{"formula": "ZrZnGa6", "sg": "Cmmm", "xc": "r2SCAN", "unit cell volume (Z = 2) [Å³]": 277.4}
{"formula": "ordered Ge₀.₅Sn₀.₅S₀.₅Te₀.₅", "sg": "P4/mmm", "xc": "SCAN", "unit cell volume (4 atoms) [Å³]": 104.1}
{"formula": "perovskite InCrO₃", "xc": "PBE+U", "unit cell volume [Å³]": 220.8, "number of atoms in the cell": 20, "volume per atom [Å³]": 11.04}
{"formula": "CuAsN₂", "sg": "P1", "xc": "r2SCAN", "unit cell volume (Z = 4) [Å³]": 188.9, "volume per atom [Å³]": 11.80}
{"formula": "TiTaMoAl", "sg": "F4̄3m", "xc": "SOGGA", "unit cell volume [Å³]": 254.6, "number of formula units Z": 4}
{"formula": "Rb₂CaEuBi₂", "sg": "P4̄m2", "xc": "r2SCAN+rVV10", "volume of the unit cell (Z = 1) [Å³]": 261.1, "volume per atom [Å³]": 43.52}
{"formula": "ZrPtGe", "sg": "Pnma", "xc": "PET-OMat-S (machine-learned potential)", "cell volume V [Å³]": 208.8, "number of atoms in the cell": 12}
{"formula": "Li₃TaSSe₃", "sg": "R3m", "xc": "r2SCAN", "conventional cell volume (hexagonal axes, 24 atoms) [Å³]": 720.3}
{"formula": "Sm₈RhPd₇Sb₁₆", "sg": "I4̄m2", "xc": "PBEsol", "unit cell volume (Z = 2) [Å³]": 1484, "volume per atom [Å³]": 23.19}
{"formula": "AgGa₂AsSe₂", "sg": "Cc", "xc": "r2SCAN+rVV10", "cell volume V [Å³]": 574.3, "number of atoms in the cell": 24}
{"formula": "SrAg2GeP", "sg": "I4mm", "xc": "r2SCAN", "cell volume [Å³]": 208.1, "number of atoms in the cell": 10}
{"formula": "Sc₂Pd₄GaGe", "sg": "P4/mmm", "xc": "r2SCAN", "unit cell volume (Z = 1) [Å³]": 127.4}
{"formula": "BaLaCd₁₀", "sg": "Pmmm", "xc": "PET-MAD-S 1.6 (machine-learned potential)", "cell volume V [Å³]": 306.6, "number of atoms in the cell": 12}
{"formula": "CuZnAl₄", "sg": "I422", "xc": "PBE", "unit cell volume (12 atoms) [Å³]": 188.0, "volume per atom [Å³]": 15.67}
{"formula": "WTiO₄", "sg": "Cmmm", "xc": "PBE", "unit cell volume [Å³]": 132.2, "number of atoms in the cell": 12, "volume per atom [Å³]": 11.02}
{"formula": "Ge₆Si₃P₄S₁₂", "sg": "P4̄3m", "xc": "r2SCAN", "volume of the unit cell [Å³]": 1260, "number of formula units Z": 1, "volume per atom [Å³]": 50.38}